Calculated properties

Compound  Symmetry  Functional  Remark  Result
trigonal ordered Hf₀.₅Ti₁.₅C  P-3m1, No. 164  DFT (r2SCAN)  metallic, and in good metals electrons carry most of the heat  Pugh's ductility index (B/G) 2.78; speed of sound (longitudinal) 5.57 km s⁻¹; transverse sound velocity 2.75 km s⁻¹; average elastic wave velocity vm 3.08 km s⁻¹; Debye temperature (ΘD) 380 K; minimum lattice thermal conductivity κ_min 1.1 W/m-K
orthorhombic K₂PdAs₂  Cmcm, No. 63  HSE06 + SOC  -  S (undoped, 900 K) 30 μV K⁻¹
tetragonal CaSc₃Ga₄  P4/mmm, No. 123  DFT (r2SCAN)  -  400–700 nm absorption cross section per volume of a sphere in water in the small-particle limit 13 μm²/μm³; 700–1350 nm absorption cross section per volume of a sphere in water in the small-particle limit 4.2 μm²/μm³
orthorhombic Ti₂NbGa₃  Cmmm, No. 65  DFT (r2SCAN)  -  Ti-3d N(EF) per eV per Ti atom 0.93; Nb-4d N(EF) per eV per Nb atom 0.60; Ga-4s N(EF) per eV per Ga atom 0.022; Ga-4p N(EF) per eV per Ga atom 0.12